| Formula | Symmetry | Case | Method | Remark | Result |
|---|---|---|---|---|---|
| IrPdNi2Ge2 | P4mm | - | HSE03 | - | N(E) within ~0.2 eV of E_F 0.298 states/eV per atom |
| Y2NiPt | Pmc21 | - | r2SCAN | metallic, and in good metals electrons carry most of the heat | Pugh's ratio B/G 3.58; longitudinal sound velocity v_L 3.94 km s⁻¹; speed of sound (transverse waves) 1.78 km s⁻¹; v_m 2.01 km s⁻¹; Debye temperature θ_D 216 K; minimum lattice thermal conductivity 0.55 W/mK |
| Y2ZrCo2 | Immm | - | r2SCAN | - | C44 24.4 GPa; C55 47.4 GPa; C66 39.2 GPa |
| Ba4BiSbO | Cmcm | - | r2SCAN+rVV10 shifted to the HSE06 gap | - | refractive index in the long-wavelength limit 2.91; ε_inf 8.45; RI at 589 nm 3.60; birefringence Δn at long wavelengths 0.094; Δn(589 nm) 0.573; E_onset (direct absorption, α = 1/μm) 1.13 eV |
| BaIr6Ga12 | R-3m | - | r2SCAN | - | mean Bader basin volume V_Bader of Ba 26.7 Å^3; mean Bader basin volume V_Bader of Ir 22.2 Å^3; mean Bader basin volume V_Bader of Ga 14.0 Å^3 |
| CuBeGaSe3 | Cm | - | r2SCAN shifted to the HSE06 gap | - | refractive index in the long-wavelength limit 2.64; ε_inf 6.97; RI at 589 nm 2.92; birefringence Δn at long wavelengths 0.089; Δn(589 nm) 0.077; E_onset (direct absorption, α = 1/μm) 2.07 eV |
| FePd2 | I4/mmm | - | r2SCAN+SOC | - | spin part of the magnetisation 1.06 T |
| Tl2MgCrF6 | I4/mmm | - | r2SCAN+U | - | average electron effective mass 0.58 m₀ |
| NdAl(BO3)2 | R-3 | - | r2SCAN | - | ω_max(Γ) without LO-TO splitting 1270 1/cm; absolute Raman efficiency of the dominant line at wavenumbers greater than 50 cm⁻¹ 16.2 10⁻⁹ per cm and steradian; fraction of the total integrated Raman intensity in the strongest peak 21 %; combined scattering efficiency of all Raman peaks above 50 cm⁻¹ (longitudinal optical phonons omitted) 78.0 10⁻⁹ per cm and steradian |
| MgHg2ZnSe4 | R3m | +2.4% uniaxial strain along [0001], other dimensions held | HSE06 | - | calculated energy band gap 0.84 eV |
| Bi5TiNbWO15 | C2 | - | r2SCAN | - | average electron effective mass 1.60 m₀ |
| CrP2S7 | C2 | - | r2SCAN+rVV10 | metallic, and in good metals electrons carry most of the heat | Pugh's ratio B/G 2.31; longitudinal sound velocity v_L 3.75 km s⁻¹; speed of sound (transverse waves) 1.97 km s⁻¹; v_m 2.20 km s⁻¹; Debye temperature θ_D 226 K; minimum lattice thermal conductivity 0.51 W/mK |